Simulation summary

crystal; symmetry; system; functional; result
Li₄Sr₃Sb₄; Immm; electrons as charge carriers; HSE06+SOC; "Seebeck coefficient α for a doping density of 1e+18/cm³ at 600 K -10 uV/K; Seebeck coefficient α for a doping density of 1e+19/cm³ at 600 K -14 uV/K; Seebeck coefficient α for a doping density of 1e+20/cm³ at 600 K -49 uV/K; Seebeck coefficient α for a doping density of 1e+21/cm³ at 600 K -25 uV/K"
CdMoTeO₆ (cadmium telluromolybdate); P4̄2₁m; p-type carriers; r2SCAN+SOC; "Seebeck coefficient α for a doping density of 1e+18/cm³ at 600 K 821 uV/K; Seebeck coefficient α for a doping density of 1e+19/cm³ at 600 K 623 uV/K; Seebeck coefficient α for a doping density of 1e+20/cm³ at 600 K 424 uV/K; Seebeck coefficient α for a doping density of 1e+21/cm³ at 600 K 224 uV/K"
Ag3CrO4F; P-43m; holes; HSE06+SOC; "Seebeck coefficient α for a doping density of 1e+18/cm³ at 600 K 718 uV/K; Seebeck coefficient α for a doping density of 1e+19/cm³ at 600 K 520 uV/K; Seebeck coefficient α for a doping density of 1e+20/cm³ at 600 K 323 uV/K; Seebeck coefficient α for a doping density of 1e+21/cm³ at 600 K 142 uV/K"
Ca₂MgAs₂; Cmc2₁; p-type carriers; r2SCAN+SOC; "Seebeck coefficient α for a doping density of 1e+18/cm³ at 600 K 600 uV/K; Seebeck coefficient α for a doping density of 1e+19/cm³ at 600 K 404 uV/K; Seebeck coefficient α for a doping density of 1e+20/cm³ at 600 K 220 uV/K; Seebeck coefficient α for a doping density of 1e+21/cm³ at 600 K 92 uV/K"
LaAsS; Pnma; electrons as charge carriers; HSE06+SOC; "Seebeck coefficient α for a doping density of 1e+18/cm³ at 600 K -42 uV/K; Seebeck coefficient α for a doping density of 1e+19/cm³ at 600 K -124 uV/K; Seebeck coefficient α for a doping density of 1e+20/cm³ at 600 K -76 uV/K"
MgZn2O3; Immm; electrons; r2SCAN+SOC; "Seebeck coefficient α for a doping density of 1e+18/cm³ at 600 K -414 uV/K; Seebeck coefficient α for a doping density of 1e+19/cm³ at 600 K -222 uV/K; Seebeck coefficient α for a doping density of 1e+20/cm³ at 600 K -75 uV/K"
SrMgP₂O₇ (strontium magnesium diphosphate); P2₁/c; electrons as charge carriers; HSE06+SOC; "Seebeck coefficient α for a doping density of 1e+18/cm³ at 600 K -490 uV/K; Seebeck coefficient α for a doping density of 1e+19/cm³ at 600 K -295 uV/K; Seebeck coefficient α for a doping density of 1e+20/cm³ at 600 K -121 uV/K"
Ca₅SnTe₆; C2/m; p-type carriers; r2SCAN+SOC; "Seebeck coefficient α for a doping density of 1e+18/cm³ at 600 K 722 uV/K; Seebeck coefficient α for a doping density of 1e+19/cm³ at 600 K 524 uV/K; Seebeck coefficient α for a doping density of 1e+20/cm³ at 600 K 327 uV/K; Seebeck coefficient α for a doping density of 1e+21/cm³ at 600 K 135 uV/K"